formula & space group & method & remark & result \\
\hline
CuBr$_{2}$O$_{6}$ & P2$_{1}$, #4 & r²SCAN+U & the magnetic order is undecided & magnetic moment per formula unit 1.00 μB \\
Ni$_{2}$MnNb & I4/mmm, #139 & DFT-r2SCAN & another spin order may be lower & net moment 2.78 μB/formula unit \\
Co$_{3}$Fe$_{3}$Si$_{2}$ & Pn$\bar{3}$m, #224 & DFT-r2SCAN & - & magnetic moment 11.00 μB/formula unit \\
Mn$_{2}$CaN$_{2}$ & P$\bar{4}$m2, #115 & DFT-r2SCAN & - & net magnetic moment per formula unit 0.00 μB \\
Ga$_{2}$SbSe$_{4}$ & P4/nnc, #126 & r²SCAN+rVV10 & - & total magnetic moment 0.00 μB/formula unit \\
Re$_{6}$Fe$_{7}$ & R$\bar{3}$m, #166 & DFT (LDA) & another spin order may be lower & total magnetic moment 3.85 μB/formula unit \\
FeRb$_{2}$H$_{4}$ & I4/mmm, #139 & DFT-PBEsol & another spin order may be lower & net moment per formula unit 2.00 μB \\
AgMg$_{2}$LiC$_{6}$ & Cm, #8 & DFT-r2SCAN & - & net moment 0.00 μB per formula unit \\
jacobsite (Fe$_{2}$MnO$_{4}$) & - & DFT-PBE & not the ground state; doubtful & total magnetic moment 11.46 μB per formula unit \\
Ti$_{2}$MgN & P$\bar{3}$m1, #164 & DFT-r2SCAN & - & total spin moment per formula unit 0.00 μB \\
RuMnLiO$_{4}$ & Imma, #74 & PBE+U & - & net magnetic moment 2.02 μB per formula unit \\
Co$_{3}$Rh & P$\bar{6}$m2, #187 & DFT-PBE & - & total magnetic moment 5.70 μB per formula unit \\